Within PET-MAD-S 1.6 (machine-learned potential), cubic LiAg₂Ga (Fm3̄m) is found to have a unit cell volume of 250.4 Å³ and a number of formula units Z of 4.

Within PBE+D3(BJ), monoclinic AuTlCl₄ (C2/m) is found to have a cell volume V of 315.4 Å³ and a number of atoms in the cell of 12.

orthorhombic silicon monotelluride (SiTe) (Cmc2₁) was studied in r2SCAN+D3(BJ), where its cell volume equals 229.2 Å³ and its number of atoms in the cell equals 8.

Within r2SCAN, orthorhombic Sc₇Pd₃₉AlSn₈Si (Imm2) is found to have a unit cell volume of 1905 Å³, a number of atoms in the cell of 112 and a volume per atom of 17.01 Å³.

hexagonal V₂Be₃Si (P6₃/mmc) was studied in r2SCAN, where its cell volume equals 121.3 Å³, its number of atoms in the cell equals 12 and its volume per atom equals 10.11 Å³.

Within r2SCAN+rVV10, orthorhombic ordered Hg₀.₇₅Cd₀.₂₅Te (Pmn2₁) is found to have a unit cell volume (16 atoms) of 556.0 Å³ and a volume per atom of 34.75 Å³.

Within PBEsol, hexagonal MgTi₃B₈ (P6/mmm) is found to have a cell volume V of 103.0 Å³, a number of atoms in the cell of 12 and a volume per atom of 8.585 Å³.

Within MACE-MPA-0 (machine-learned potential), roquesite (copper indium sulfide) is found to have a cell volume V of 350.9 Å³ and a number of atoms in the cell of 16.

tetragonal YPt₂Ga₂ (P4/nmm) was studied in r2SCAN, where its conventional cell volume equals 182.6 Å³, its number of atoms in the cell equals 10 and its volume per atom equals 18.26 Å³.

Within r2SCAN, Mo2Al (I4/mmm) is found to have a unit cell volume (6 atoms) of 92.64 Å³.

Within PBE, rhombohedral La₂Ni₅B₂ (R3̄m) is found to have a volume of the conventional unit cell (hexagonal axes) of 730.6 Å³, a number of formula units Z of 6 and a volume per atom of 13.53 Å³.

Within r2SCAN, triclinic La₂Fe₂GaGe₃ (P1) is found to have a unit-cell volume of 161.8 Å³ and a number of atoms in the cell of 8.

Within r2SCAN, orthorhombic ZrNb₂ (Cmcm) is found to have a volume of the conventional unit cell of 235.8 Å³, a number of formula units Z of 4 and a volume per atom of 19.65 Å³.

Within r2SCAN, PdV2S4 (C2/m) is found to have a conventional cell volume of 231.8 Å³, a number of atoms in the cell of 14 and a volume per atom of 16.56 Å³.

Within PBEsol, rhombohedral Na₄ZnP₂ (R3̄m) is found to have a unit cell volume (hexagonal axes) of 517.5 Å³, a number of formula units Z of 3 and a volume per atom of 24.64 Å³.

rhombohedral KLi₆Sc (R3̄m) was studied in PBE, where its cell volume (hexagonal axes, Z = 3) equals 649.4 Å³.

Within PET-MAD-S 1.6+D3(BJ) (machine-learned potential), hexagonal InAlO₃ (P6₃/mmc) is found to have a conventional cell volume (10 atoms) of 107.8 Å³.

tetragonal gold dioxide (AuO₂) (P4₂/mnm) was studied in r2SCAN, where its volume of the unit cell (6 atoms) equals 70.86 Å³.

Within PET-OMat-S (machine-learned potential), orthorhombic Sc₂SnP (Cmcm) is found to have a cell volume V of 345.1 Å³ and a number of atoms in the cell of 16.

Within r2SCAN, half-Heusler LiAlGe is found to have a volume of the conventional unit cell of 212.6 Å³ and a number of formula units Z of 4.

Within r2SCAN, Gd2UO5 (R-3m) is found to have a conventional cell volume (hexagonal axes, 24 atoms) of 336.0 Å³.

Within PBEsol, KYS2 (R-3m) is found to have a cell volume V (hexagonal axes) of 301.1 Å³, a number of atoms in the cell of 12 and a volume per atom of 25.09 Å³.

Within r2SCAN, cubic LaGaF₆ (Fm3̄m) is found to have a unit cell volume of 601.7 Å³ and a number of atoms in the cell of 32.

monoclinic ordered CsGe₀.₅Si₀.₅ (C2/c) was studied in r2SCAN, where its cell volume V (32 atoms) equals 1292 Å³ and its volume per atom equals 40.38 Å³.

Within PBEsol, Zr4C3N (R-3m) is found to have a volume of the unit cell (hexagonal axes) of 301.0 Å³ and a number of formula units Z of 3.

trigonal V₂W₄C₃N₃ (P3m1) was studied in LDA, where its unit cell volume equals 115.3 Å³ and its number of atoms in the cell equals 12.

Within r2SCAN+D4, Au2TeSe (Cm) is found to have a unit cell volume (8 atoms) of 203.5 Å³.

orthorhombic V₂FeSi₆ (C222) was studied in PBE, where its unit-cell volume (18 atoms) equals 221.2 Å³ and its volume per atom equals 12.29 Å³.

monoclinic KPb₂SbTe₄ (C2/m) was studied in r2SCANh, where its cell volume equals 573.4 Å³ and its number of formula units Z equals 2.

Within PET-OMat-S (machine-learned potential), trigonal PtNi₂ (P3̄m1) is found to have a volume of the unit cell of 38.13 Å³ and a number of atoms in the cell of 3.

Within r2SCAN, Ba2Ca3O5 (I4/mmm) is found to have a conventional cell volume of 364.4 Å³ and a number of formula units Z of 2.

Within MACE-MPA-0 (machine-learned potential), rhombohedral MgZnSnSiO₆ (R3) is found to have a conventional cell volume (hexagonal axes) of 317.6 Å³ and a number of atoms in the cell of 30.